| Formula | Symmetry | Case | Method | Result | experiment |
|---|---|---|---|---|---|
| NaZr2F8 | C2/m | - | HSE06 | calculated gap of one spin 8.72 eV | - |
| BaAg6O4 | Pnna | - | r²SCAN | energy above hull 0.0 meV/atom; cohesive energy 3.47 eV/atom; density 7.30 g/cm³ | - |
| orthorhombic copper zinc silicon sulfide | - | - | r²SCANh | static dielectric constant 8.3 | - |
| B1 lithium hydride | - | substitutional Cr impurity at the Li site (CrLi) | r²SCAN with HSE06 band edges | zero phonon line (hole capture at charge +1) 2.32 eV; relaxation energy (hole capture at charge +1) 0.72 eV; mean phonon energy (hole capture at charge +1) 127 meV; lower bound on the Huang Rhys factor (hole capture at charge +1) 5.6; classical barrier to nonradiative capture (hole capture at charge +1) 0.90 eV; emission peak if radiative (hole capture at charge +1) 1.60 eV | - |
| Ca3Mg5 | Cmmm | - | r²SCAN | mean Bader basin volume (Ca) 17.8 Å³; mean Bader basin volume (Mg) 35.9 Å³ | - |
| WTiSe3Te | P3m1 | ε_biax = -3% in the (0001) plane | r²SCAN+D3(BJ) | density of states within about 0.4 eV of the Fermi level 0.393 states/eV per atom; energy relative to the unstrained cell 21.23 meV/atom; mean in-plane stress, positive in tension -4.743 GPa | - |
| tantalum triselenide | P2_1/m | - | r²SCAN+rVV10 | resistivity times mean free path along worst axis 225 ×10⁻¹⁶ Ω m² | - |
| holmium | P-6m2 | spin-restricted | r²SCAN | density 8.57 g/cm³; states at Fermi level 1.554 per eV per atom | Ho (hcp, P63/mmc): density 8.8 g/cm³ |